{"compound": "YMnAl", "space_group": "#129", "method": "PBEsol", "remark": "other calculations of this phase find no net moment", "net magnetisation per formula unit [Bohr magnetons]": 2.38}
{"compound": "Mg2HgSe2", "space_group": "#158", "method": "r²SCAN+rVV10", "net magnetisation per formula unit [Bohr magnetons]": 0.00}